Computed values

r2SCAN+SOC predicts that GaHgSbTe (space group R3m) (remark: The undoped crystal's own electrons and holes change the coefficient by 10 μV/K or more up to 10¹⁸ per cm³ at 300 K, up to 10¹⁹ at 600 K and up to 10²⁰ at 900 K, and the second set's often at heavier doping and lower temperature too. Those values, of which some even have their sign reversed, hang on the gap, and on giving electrons and holes the same relaxation time. r2SCAN can close a real gap. HSE06 gives these bands a gap of 0.01 eV) has an undoped Seebeck coefficient at 300 K in the density-of-states scattering model of -91 μV/K, an undoped Seebeck coefficient at 600 K in the density-of-states scattering model of -82 μV/K and an undoped Seebeck coefficient at 900 K in the density-of-states scattering model of -68 μV/K.

r2SCAN+SOC gives the hafnium titanium nitride HfTi₂N₄ (space group Cmcm) (remark: The undoped crystal's own electrons and holes change the coefficient by 10 μV/K or more up to 10²¹ per cm³ at 300 K, up to 10²¹ at 600 K and up to 10²¹ at 900 K, and the second set's often at heavier doping and lower temperature too. Those values hang on the overlap, and on giving electrons and holes the same relaxation time. r2SCAN can close a real gap. HSE06 gives these bands no gap) an undoped Seebeck coefficient at 300 K in the density-of-states scattering model of -8 μV/K, an undoped Seebeck coefficient at 600 K in the density-of-states scattering model of -22 μV/K and an undoped Seebeck coefficient at 900 K in the density-of-states scattering model of -30 μV/K.

HSE06+SOC gives La₂N₂Se (space group C2/c) an undoped Seebeck coefficient at 900 K in the density-of-states scattering model of -283 μV/K.

HSE06+SOC gives the lithium silicide Li₂Si (space group R-3m) an undoped Seebeck coefficient at 300 K in the density-of-states scattering model of -1 μV/K, an undoped Seebeck coefficient at 600 K in the density-of-states scattering model of -2 μV/K and an undoped Seebeck coefficient at 900 K in the density-of-states scattering model of -2 μV/K.

r2SCAN+SOC gives GaGeSe (space group R-3m) (remark: The undoped crystal's own electrons and holes change the coefficient by 10 μV/K or more up to 10¹⁸ per cm³ at 900 K, and the second set's often at heavier doping and lower temperature too. Those values hang on the gap, and on giving electrons and holes the same relaxation time. r2SCAN usually makes a gap too narrow. HSE06 gives these bands a gap of 0.98 eV) an undoped Seebeck coefficient at 600 K in the density-of-states scattering model of -534 μV/K and an undoped Seebeck coefficient at 900 K in the density-of-states scattering model of -360 μV/K.

HSE06+SOC predicts that the silver gold oxide AgAuO₂ (space group P2₁/c) has an undoped Seebeck coefficient at 900 K in the density-of-states scattering model of -628 μV/K.

r2SCAN+SOC gives SrIrIn4 (space group Pmma) (remark: The undoped crystal's own electrons and holes change the coefficient by 10 μV/K or more up to 10²¹ per cm³ at 300 K, up to 10²¹ at 600 K and up to 10²¹ at 900 K, and the second set's often at heavier doping and lower temperature too. Those values hang on the overlap, and on giving electrons and holes the same relaxation time. HSE06 gives these bands no gap) an undoped Seebeck coefficient at 300 K in the density-of-states scattering model of -11 μV/K, an undoped Seebeck coefficient at 600 K in the density-of-states scattering model of -22 μV/K and an undoped Seebeck coefficient at 900 K in the density-of-states scattering model of -29 μV/K.

HSE06+SOC gives the lanthanum silver zinc arsenide LaAgZnAs₂ (space group P3m1) an undoped Seebeck coefficient at 600 K in the density-of-states scattering model of 515 μV/K and an undoped Seebeck coefficient at 900 K in the density-of-states scattering model of 337 μV/K.

r2SCAN+SOC predicts that ErPdSb (space group F-43m) (remark: The undoped crystal's own electrons and holes change the coefficient by 10 μV/K or more up to 10¹⁸ per cm³ at 300 K, up to 10¹⁹ at 600 K and up to 10²⁰ at 900 K, and the second set's often at heavier doping and lower temperature too. Those values hang on the gap, and on giving electrons and holes the same relaxation time. In the DFT code and without spin-orbit coupling, HSE06 gives these bands a gap of 0.43 eV) has an undoped Seebeck coefficient at 300 K in the density-of-states scattering model of 355 μV/K, an undoped Seebeck coefficient at 600 K in the density-of-states scattering model of 195 μV/K and an undoped Seebeck coefficient at 900 K in the density-of-states scattering model of 144 μV/K.

r2SCAN+SOC gives alpha-gold monoselenide (remark: The undoped crystal's own electrons and holes change the coefficient by 10 μV/K or more up to 10²¹ per cm³ at 300 K, up to 10²¹ at 600 K and up to 10²¹ at 900 K, and the second set's often at heavier doping and lower temperature too. Those values, of which some even have their sign reversed, hang on the overlap, and on giving electrons and holes the same relaxation time. r2SCAN can close a real gap. HSE06 gives these bands no gap) an undoped Seebeck coefficient at 300 K in the density-of-states scattering model of -19 μV/K, an undoped Seebeck coefficient at 600 K in the density-of-states scattering model of -23 μV/K and an undoped Seebeck coefficient at 900 K in the density-of-states scattering model of -26 μV/K.

r2SCAN+SOC predicts that ordered HgSe₀.₅S₀.₅ (space group I-42d) (remark: The undoped crystal's own electrons and holes change the coefficient by 10 μV/K or more up to 10¹⁹ per cm³ at 300 K, up to 10²⁰ at 600 K and up to 10²⁰ at 900 K, and the second set's often at heavier doping and lower temperature too. Those values, of which some even have their sign reversed, hang on the gap, and on giving electrons and holes the same relaxation time. r2SCAN can close a real gap. HSE06 gives these bands a gap of 0.01 eV) has an undoped Seebeck coefficient at 300 K in the density-of-states scattering model of -70 μV/K, an undoped Seebeck coefficient at 600 K in the density-of-states scattering model of -56 μV/K and an undoped Seebeck coefficient at 900 K in the density-of-states scattering model of -49 μV/K.

HSE06+SOC gives the bismuth indium sulfide BiIn₃S₄ (space group Cc) an undoped Seebeck coefficient at 600 K in the density-of-states scattering model of -889 μV/K and an undoped Seebeck coefficient at 900 K in the density-of-states scattering model of -590 μV/K.

r2SCAN+SOC gives AuSiP (space group R3m) (remark: The undoped crystal's own electrons and holes change the coefficient by 10 μV/K or more up to 10¹⁹ per cm³ at 900 K, and the second set's often at heavier doping and lower temperature too. Those values hang on the gap, and on giving electrons and holes the same relaxation time. r2SCAN usually makes a gap too narrow. HSE06 gives these bands a gap of 1.34 eV) an undoped Seebeck coefficient at 600 K in the density-of-states scattering model of -803 μV/K and an undoped Seebeck coefficient at 900 K in the density-of-states scattering model of -534 μV/K.

r2SCAN+SOC predicts that Y₃SbO₃ (space group C2/m) (remark: The undoped crystal's own electrons and holes change the coefficient by 10 μV/K or more up to 10¹⁸ per cm³ at 600 K and up to 10¹⁹ at 900 K, and the second set's often at heavier doping and lower temperature too. Those values hang on the gap, and on giving electrons and holes the same relaxation time. r2SCAN usually makes a gap too narrow. HSE06 gives these bands a gap of 0.95 eV) has an undoped Seebeck coefficient at 600 K in the density-of-states scattering model of 625 μV/K and an undoped Seebeck coefficient at 900 K in the density-of-states scattering model of 445 μV/K.